P4/nmm HfSiS(001) on F-43m ZnS(100) | r2SCAN+rVV10 (remark: this method failed a lab check: work of separation) | interfacial work of separation: 0.33 J/m2
gadolinium tantalate (001) deposited on silicon(110) | r2SCAN+rVV10 | interfacial work of separation: 1.21 J/m2 | minimum distance across the interface d_min: 1.69 Å | interfacial dipole: -0.553 eV
K3OI(110) deposited on calcium fluoride (110) | r2SCAN+rVV10 | interfacial work of separation: 0.36 J/m2 | minimum distance across the interface d_min: 2.58 Å | interfacial dipole: -0.33 eV
trigonal silicon nitride (10-10) deposited on gadolinium tantalate (001) | r2SCAN+rVV10 | interfacial work of separation: 2.63 J/m2 | minimum distance across the interface d_min: 1.60 Å | interfacial dipole: 1.63 eV
sodium(110) deposited on copper monotelluride (001) | r2SCAN+rVV10 | interfacial work of separation: 0.982 J/m2 | minimum distance across the interface d_min: 3.08 Å | work function difference (Na minus CuTe): -1.80 eV
silver subfluoride (01-11) deposited on TmIn3(110) | r2SCAN+rVV10 | interfacial work of separation: 2.71 J/m2 | minimum distance across the interface d_min: 2.06 Å | work function difference (Ag2F minus TmIn3): 1.15 eV
SiC2N4(100) deposited on Ba2ZnAs2(010) | r2SCAN+rVV10 | interfacial work of separation: 0.43 J/m2 | minimum distance across the interface d_min: 2.77 Å | interfacial dipole: 2.86 eV
aluminum(111) deposited on Zr3Al3C5(0001) | r2SCAN+rVV10 | interfacial work of separation: 2.04 J/m2 | minimum distance across the interface d_min: 2.65 Å | work function difference (Al minus Zr3Al3C5): 1.28 eV